Calculated properties

Calculations on Ga2TeSe2 in No. 9 with HSE06 yield a calculated band gap of 1.13 eV.
Calculations on Ga2In2IrCa in No. 51 with r²SCAN yield a states at the Fermi level per eV per atom of its element (Ca 3d) of 0.16, a states at the Fermi level per eV per atom of its element (Ir 5d) of 0.20, a states at the Fermi level per eV per atom of its element (In 5s) of 0.016, a states at the Fermi level per eV per atom of its element (In 5p) of 0.20, a states at the Fermi level per eV per atom of its element (Ga 4s) of 0.030 and a states at the Fermi level per eV per atom of its element (Ga 4p) of 0.15.
With r²SCAN, we obtain for FeNi2 in Pnma a plasma frequency of 5.98 eV, a rms Fermi velocity of 5.27 ×10⁵ m/s, a resistivity times mean free path of 10.5 ×10⁻¹⁶ Ω m², a lowest plasma frequency of 5.93 eV, a highest plasma frequency of 6.06 eV and a resistivity times mean free path along best axis of 9.53 ×10⁻¹⁶ Ω m².
Calculations on CuRuZr4 in No. 65 (-0.5% biaxial strain in the (100) plane) with r²SCAN (remark: without LO-TO splitting) yield a highest zone-center phonon of 232 cm⁻¹.
With r²SCAN+rVV10, we obtain for ZrAgRbSeS2 in No. 11 a field gradient Vzz (Zr) of -4.09 ×10²¹ V/m², a field gradient's asymmetry (Zr) of 0.95, a quadrupole coupling size (Zr) of 17.4 MHz, a highest NQR line (Zr) of 4.64 MHz, a field gradient Vzz (Se) of 16.2 ×10²¹ V/m² and a field gradient's asymmetry (Se) of 0.20.
Calculations on RuMnSc in No. 74 with r²SCAN yield a nearest neighbours (Mn–Mn) of 2.50 Å, a nearest neighbours (Mn–Ru) of 2.59 Å and a nearest neighbours (Sc–Ru) of 2.98 Å.
With r²SCAN, we obtain for InPt4Mg3 in No. 139 a nearest neighbours (Mg–Pt) of 2.74 Å and a nearest neighbours (Pt–In) of 2.80 Å.
Calculations on Ba2YAg3Bi4 in P-4m2 with r²SCAN+rVV10 yield a formation energy of -0.60 eV per atom.